CsNbBr3Cl3 [R3m] by r²SCAN+rVV10 => volume of the conventional unit cell (hexagonal axes) 838.1 Å³, number of formula units Z 3
ErPtO2 [R-3m] by SevenNet-0 (machine-learned potential) => volume of the conventional unit cell (hexagonal axes, 12 atoms) 191.4 Å³
magnesium boron nitride [No. 123] by PET-MAD-S 1.6 (machine-learned potential) => unit cell volume (Z = 1) 74.86 Å³, volume per atom 10.69 Å³
ThCr2Si2-type BaRh2As2 [I4/mmm] by r2SCAN => unit-cell volume (10 atoms) 214.1 Å³
NbW$_{7}$C$_{8}$ [No. 225] by PET-OMat-S (machine-learned potential) => cell volume V 678.7 Å³, number of formula units Z 4
wurtzite CdSe [P63mc] by PET-OMAD-S (machine-learned potential) => cell volume V 112.6 Å³, number of formula units Z 2
MgCd$_{2}$Nd [No. 225] by r²SCAN-L => volume of the unit cell (16 atoms) 403.1 Å³
magnesium hydroxyfluoride [No. 31] by r2SCAN => unit-cell volume (Z = 2) 69.76 Å³
HfRh$_{5}$ [No. 65] by PET-OMAD-S (machine-learned potential) => unit-cell volume 172.2 Å³, number of atoms in the cell 12, volume per atom 14.35 Å³
TiVSe4 [C2/m] by r²SCAN+rVV10 => volume of the conventional unit cell 254.6 Å³, number of formula units Z 2
C$_{6}$H$_{18}$Cl$_{2}$N$_{2}$O$_{2}$Zn [No. 4] by r²SCAN+rVV10 => unit cell volume 600.8 Å³, number of atoms in the cell 62
BaSr$_{2}$WO$_{6}$ [No. 146] by r2SCAN => cell volume V (hexagonal axes) 462.6 Å³, number of formula units Z 3, volume per atom 15.42 Å³
SnMgGe2N4 [Cm] by PBEsol => cell volume (Z = 2) 213.5 Å³, volume per atom 13.34 Å³
Ba$_{2}$HgTeO$_{6}$ [No. 12] by r2SCAN => volume of the unit cell (20 atoms) 306.6 Å³
InSnBi [No. 215] by TM => cell volume V (12 atoms) 368.0 Å³, volume per atom 30.66 Å³
HfTi$_{2}$Sn [No. 63] by r2SCAN => conventional cell volume 307.4 Å³, number of formula units Z 4
GaAlN$_{2}$ [No. 187] by PBEsol => cell volume V 41.90 Å³, number of formula units Z 1, volume per atom 10.48 Å³
MgCd$_{2}$SeTe$_{2}$ [No. 156] by LDA => unit cell volume (Z = 1) 182.3 Å³
NiCo$_{6}$Al [No. 123] by r²SCAN+rVV10 => unit-cell volume 87.93 Å³, number of atoms in the cell 8
Li2Co3NbO8 [P63mc] by r²SCAN+U => conventional cell volume 261.2 Å³, number of formula units Z 2
TaTi$_{2}$C [No. 194] by PBEsol => volume of the unit cell 111.5 Å³, number of atoms in the cell 8, volume per atom 13.93 Å³
La$_{3}$Cu$_{4}$AlIn$_{3}$ [No. 160] by PBEsol => unit cell volume (hexagonal axes) 718.2 Å³, number of formula units Z 3
Li2ZnIn4Se4S2 [P-3m1] by r²SCAN+rVV10 => volume of the unit cell (Z = 2) 642.5 Å³, volume per atom 24.71 Å³
AlWReO$_{8}$ [No. 156] by r2SCAN => unit cell volume 162.7 Å³, number of formula units Z 1
Ba$_{3}$BN$_{3}$ [No. 123] by PET-MAD-S 1.6 (machine-learned potential) => unit cell volume (Z = 1) 146.4 Å³, volume per atom 20.91 Å³
TiNi$_{2}$Si$_{6}$ [No. 12] by SevenNet-l3i5 (machine-learned potential) (remark: doubtful: it relaxed to a cell whose proportions differ from the given one's by over 8%) => unit cell volume 257.1 Å³, number of atoms in the cell 18
Hf3Sn3N8 [R-3m] by PBEsol => unit cell volume (hexagonal axes, Z = 3) 551.5 Å³
Y$_{2}$ZrN$_{3}$ [No. 12] by HSE06 => unit cell volume 161.3 Å³, number of atoms in the cell 12, volume per atom 13.44 Å³
Y2PoS [R-3m] by r²SCAN+rVV10 => unit cell volume (hexagonal axes, Z = 3) 308.9 Å³
VMnGa5 [Cmmm] by r2SCAN => volume of the unit cell 419.7 Å³, number of formula units Z 4
MnPd$_{5}$ [No. 189] by r2SCAN => unit cell volume (6 atoms) 90.00 Å³, volume per atom 15.00 Å³
CBrN [No. 129] by HSE06+D3 => volume of the unit cell 149.7 Å³, number of atoms in the cell 6, volume per atom 24.96 Å³